Simulation summary

Task: estimate the LDA result for the monoclinic Mg2PtAg3O6 (100) surface (C2/m) (7.6 Å thick layer) (remark: doubtful: it includes the strain energy of another functional's geometry).
Answer: surface energy σ 1.15 J/m2

Q: What does r2SCANh give for tetragonal RbScTe4 (P4/nbm)?
A: The calculated E_gap is 0.58 eV.

Q: What does r2SCAN give for tetragonal CaPt7Sb2P2 (I4/mmm)?
A: The bulk modulus B is 143 GPa.

Q: What does SevenNet-0 (machine-learned potential) give for cubic TiPtNiMg (F-43m) (remark: without LO-TO splitting)?
A: The highest optical phonon frequency at Γ is 292 cm⁻¹.

Q: What does r2SCAN give for the monoclinic ScAl7N8 (001) surface (Cm) (ScAlN2-terminated, with Al2N2 beneath and, on the other side, Al2N-terminated, with N beneath)?
A: The averaged surface energy E_surf is 2.02 J/m2, the height of occupied surface states above the valence-band maximum (VBM) is 0.77 eV, the lowest empty surface level below the bottom of the conduction band is 1.57 eV and the directionally averaged mean tensile surface stress f is -0.4 N/m.

Task: estimate the r2SCAN+rVV10 shifted to the HSE06 gap result for Fe(C4H4N8)(SCN)2·2H2O (P-1).
Answer: principal index of refraction at λ = 589 nm with vibration direction 36° from c 1.51, principal refractive index at 589 nm (27° from b) 2.34 and real part of the refractive index at 589 nm with the electric field 24° off the a axis 2.25

Task: estimate the r2SCAN result for chalcopyrite silver aluminum selenide (at T = 300 K).
Answer: median mean free path (MFP) of heat-conducting phonons 9.5 nm, median group velocity vg of the heat carriers 1.4 km s⁻¹ and median lifetime of heat-carrying phonons 6.1 ps

Q: What does r2SCAN + SOC give for YBi2O4Cl (P4/mmm)?
A: The Seebeck coefficient along a at zero doping and T = 900 K is -617 uV/K and the Sc (undoped, 900 K) is -479 uV/K.

Q: What does r2SCAN give for tetragonal TiAu2 (P4/nmm)?
A: The heat of formation is -0.33 eV atom⁻¹.

Task: estimate the mBEEF result for Zr4SiSn (I422) (remark: doubtful: it includes the strain energy of another functional's geometry).
Answer: heat of formation -0.61 eV atom⁻¹

Q: What does r2SCAN give for tetragonal Zr2CuAs3 (P-4m2)?
A: The mean atomic volume is 18.5 Å³ per atom.

Task: estimate the PBEsol result for tetragonal YMo2Si2C (P4/mmm).
Answer: average DOS within approximately ±0.4 eV of the Fermi level 0.537 states/eV per atom

Q: What does PET-OMAD-S (machine-learned potential) give for hexagonal HfSiC2 (P63mc)?
A: The frequency of the lowest Γ-point optical mode (negative values denote imaginary frequencies) is 46.93 cm⁻¹.

Q: What does r2SCAN give for cubic VFeCoZn (F-43m)?
A: The absorptive part of the interband relative permittivity at 0.5 eV is 84, the absorptive part of the interband relative permittivity at 0.75 eV is 38, the absorptive part of the interband relative permittivity at 1 eV is 38, the absorptive part of the interband relative permittivity at 1.25 eV is 34, the absorptive part of the interband relative permittivity at 1.5 eV is 31 and the absorptive part of the interband relative permittivity at 2 eV is 27.

Q: What does r2SCAN give for the tetragonal Ti5RhSb2 (100) surface (I4/mcm) (Ti-terminated, with Sb beneath)?
A: The site-projected magnetic moment of the outermost Ti atoms is 0.58 μB.

Task: estimate the r2SCAN result for orthorhombic La2ScHfPt2 (Ibam).
Answer: La-5d N(EF) per eV per La atom 1.13, La-4f N(EF) per eV per La atom 0.10, Sc-3d N(EF) per eV per Sc atom 0.85, Hf-5d N(EF) per eV per Hf atom 0.89 and Pt-5d N(EF) per eV per Pt atom 0.14